| Formula | Space group | Method | Remark | Result |
|---|---|---|---|---|
| potassium scandium tungstate | P-3m1 | r2SCAN | - | conventional cell volume 209.2 Å³; number of formula units Z 1 |
| AlNiRh | P3m1 | HSE06 | doubtful | cell volume 79.90 Å³; number of atoms in the cell 6 |
| GaS3Zr | P3m1 | r2SCAN+rVV10 | - | volume of the unit cell (10 atoms) 225.1 Å³ |
| TaPd3Si5 | Imm2 | r2SCAN | - | cell volume 298.7 Å³; number of atoms in the cell 18 |
| O7Si2VZr | C2 | r2SCAN | - | volume of the unit cell (22 atoms) 257.1 Å³ |
| AuCoP2Sr2 | P-6m2 | PET-OMat-S (machine-learned potential) | - | volume of the conventional unit cell (6 atoms) 132.8 Å³ |
| Ag2AuSn | F-43m | LDA | - | cell volume 286.3 Å³; number of atoms in the cell 16 |
| CdMg2O5Zn2 | Cm | MS-PBEl | - | volume of the conventional unit cell 259.8 Å³; number of atoms in the cell 20 |
| Ca4CuGa3 | Amm2 | r2SCAN+rVV10 | - | volume of the conventional unit cell 400.3 Å³; number of formula units Z 2 |
| BeHg3Te4 | P-4m2 | PBEsol+D3(BJ) | - | unit cell volume (8 atoms) 239.3 Å³ |
| AlFO5Se2 | P2/c | r2SCAN+D4 | - | cell volume V 247.5 Å³; number of formula units Z 2 |
| Mg4Se3Te | P4/nmm | r2SCAN+rVV10 | - | unit-cell volume 349.4 Å³; number of formula units Z 2 |
| B4FePr | Pbam | r2SCAN | - | cell volume V 253.9 Å³; number of formula units Z 4 |
| AsRuSe | P21/c | PET-OMat-S (machine-learned potential) | - | conventional cell volume (12 atoms) 215.8 Å³ |
| tin monoxide | Pmc21 | optB86b-vdW | - | unit-cell volume 152.1 Å³; number of atoms in the cell 8 |
| BaCuSn | P4/nmm | r2SCAN | - | unit cell volume (6 atoms) 173.4 Å³; volume per atom 28.90 Å³ |
| NbRh3 | Pm-3m | HSEsol | - | cell volume 55.68 Å³; number of formula units Z 1; volume per atom 13.92 Å³ |
| Y4AgIn3 | P4/mmm | r2SCAN | - | volume of the unit cell (8 atoms) 206.9 Å³; volume per atom 25.86 Å³ |
| HfTi2Ta3N6 | Pmm2 | PBE | - | volume of the unit cell 127.0 Å³; number of formula units Z 1 |
| Bi2FeNiO6 | R3 | PBEsol | - | unit cell volume (hexagonal axes) 339.4 Å³; number of formula units Z 3; volume per atom 11.31 Å³ |
| I2LiTl | Cmcm | HSE06 | - | volume of the unit cell (16 atoms) 604.6 Å³ |
| NiRu | P4/mmm | PBE | - | volume of the conventional unit cell (Z = 1) 24.67 Å³ |
| Ag2S2SnTe | Cmc21 | PBEsol | - | volume of the unit cell 628.5 Å³; number of formula units Z 4; volume per atom 26.19 Å³ |
| Al2AsGa2Sb3 | Fmm2 | PBE | - | cell volume 907.6 Å³; number of atoms in the cell 32 |